DFT results

According to r2SCAN, Hf2CSe [P63/mmc] (+2.4% biaxial strain in the (0001) plane, other dimensions held) has a density of states within about 0.2 eV of the Fermi level of 0.175 states/eV per atom, an energy relative to the unstrained cell of 22.03 meV/atom and a mean in-plane stress, positive in tension of 8.910 GPa.